[r2SCAN+rVV10] Fm-3m GeTe(110) on R-3m B6As(10-11): interfacial work of separation = 1.87 J m-2, shortest nearest-neighbour distance across the interface = 2.14 Å, potential step due to the interface dipole = -0.58 eV
[r2SCAN+rVV10] Sn2TeSe3 (Pmn2_1): real part of the dielectric function at 633 nm = 12, imaginary permittivity ε″ at 633 nm = 10
[r2SCAN with HSE06 band edges] Cu2ZnGeSe2S2 (Pmn21), Zn vacancy, in the growth that favours it most: formation energy (charge 0, Fermi level at VBM) = 2.02 eV, formation energy (charge -1, Fermi level at VBM) = 2.08 eV, formation energy (charge -2, Fermi level at VBM) = 2.31 eV
[r2SCAN+rVV10] CsPaTe2Cl (P2_1/m): EFG Vzz (Cs) = -5.75 ×10²¹ V/m², EFG asymmetry parameter η at the Cs site = 0.20, magnitude of the Cs quadrupole coupling constant = 0.477 MHz, highest nuclear quadrupole resonance frequency of cesium = 0.102 MHz, EFG Vzz (Cl) = 2.59 ×10²¹ V/m², EFG asymmetry parameter η at the Cl site = 0.56
[r2SCAN] NbIn (P2_1/m): interband contribution to ε2 at 3 eV = 20, interband contribution to ε2 at 5 eV = 12
[r2SCAN+rVV10] Mg4CdTe5 (I-4): shear modulus = 13 GPa, tensile modulus = 36 GPa
[r2SCAN with HSE06 band edges] CdZnTe2(110) contacted by ErH2 (remark: this method failed its lab check; 4f levels left out): n-type Schottky barrier height = 0.25 eV, p-type Schottky barrier height = 1.23 eV
[r2SCAN+rVV10] glassy Ti0.72Al0.22Zr0.06O1.89 (remark: a learned potential made the glass): material density = 3.922 g/cc, tensile modulus = 134.568 GPa, average cation coordination number = 5.562, average bond length = 1.936 Å, energy of formation = -3.295 eV per atom
[r2SCAN+U and HSE06] Zn3MnO4 (Pmn2_1): static relative permittivity = 8.6
[r2SCAN+U shifted to the HSE06 gap] NiCrV4O12 (P1): long-wavelength refractive index = 2.23, ε_inf = 4.99, n(589 nm) = 2.38, optical birefringence (λ → ∞) = 0.158, Δn(589 nm) = 0.379, threshold energy for direct absorption of 1 per micrometer = 1.55 eV
[r2SCAN+rVV10] Ca2LaInN (P4/mmm): EFG Vzz (Ca) = -6.85 ×10²¹ V/m², EFG asymmetry parameter η at the Ca site = 0.14, magnitude of the Ca quadrupole coupling constant = 6.76 MHz, highest nuclear quadrupole resonance frequency of calcium = 1.45 MHz, EFG Vzz (La) = -31.5 ×10²¹ V/m², EFG asymmetry parameter η at the La site = 0.00
[r2SCAN+U] FePdIrO6 (P-31c): DOS(EF) = 0.26 per eV per atom